| formula | space group | system | method | remark | result |
|---|---|---|---|---|---|
| SnHgCu2Se2Te2 | Fmm2, No. 42 | +1% [010] uniaxial strain | r2SCAN meta-GGA | - | lowest zone-center optical phonon frequency (negative if imaginary) 30.86 cm⁻¹ |
| Sc8C3N | R-3m, No. 166 | - | r2SCAN meta-GGA | - | shortest Sc–N distance 2.26 angstrom; shortest Sc–C distance 2.27 angstrom |
| interstitial H at the SiO2/Si(111) interface, abrupt model | - | impurity sheet density 1.95×10¹⁴ cm⁻² | HSE06 hybrid DFT | another sort of site lies lower; an idealized interface; this method failed its lab check | interface segregation energy E_seg with respect to bulk Si -0.37 eV; dopant-induced potential step at the SiO2/Si interface (positive when SiO2 bands rise relative to Si) -0.03 eV |
| Pt6GeSi2 | Fmmm, No. 69 | +1.6% biaxial (001) strain at constant perpendicular cell length | rSCAN | - | DOS near E_F (about ±0.2 eV) 0.252 states/eV per atom |
| AgBa2Sb | R3m, No. 160 | - | r2SCAN meta-GGA | - | CBM effective mass 0.43 m_0 |
| CoPt in contact with a-HfSiO4 | - | - | r2SCAN meta-GGA | a learned potential made the glass | vacuum work function of the electrode cleaved from the insulator 4.81 eV; ideal work of separation with unrelaxed surfaces 0.898 J/m^2 |
| CuNiCo4 | P-6, No. 174 | - | r2SCAN meta-GGA | - | net spin moment 1.35 μ_B/atom |
| ordered Sn0.5Ge0.5O2 | I41md, No. 109 | neutral germanium vacancy defect, in the germanium-rich limit | r2SCAN meta-GGA | - | E_f 11.27 eV |
| YAcW2N6 | C2/c | - | r2SCAN meta-GGA | - | n(W 5d) per atom summed over filled states 3.5; VBM-referenced center of mass of the occupied W 5d partial DOS -3.62 eV; n(N 2p) per atom summed over filled states 4.0; VBM-referenced center of mass of the occupied N 2p partial DOS -2.33 eV |
| NbAu2/ZnO (10-10) | - | - | r2SCAN meta-GGA | - | interfacial energy 0.25 J/m^2 |
| CsCl2F | P4/mmm | - | r²SCAN+rVV10 | - | EFG V_zz (Cs) 11.7 ×10²¹ V/m²; Cs-site field-gradient asymmetry parameter 0.00; magnitude of the Cs quadrupole coupling constant 0.970 MHz; frequency of the uppermost Cs NQR line 0.208 MHz; EFG V_zz (Cl) 50.6 ×10²¹ V/m²; Cl-site field-gradient asymmetry parameter 0.00 |
| ZrLa2CaO6 | R-3, No. 148 | - | r2SCAN meta-GGA | - | EFG V_zz (Ca) 3.11 ×10²¹ V/m²; Ca-site field-gradient asymmetry parameter 0.00; magnitude of the Ca quadrupole coupling constant 3.07 MHz; frequency of the uppermost Ca NQR line 0.658 MHz; EFG V_zz (La) 21.9 ×10²¹ V/m²; La-site field-gradient asymmetry parameter 0.00 |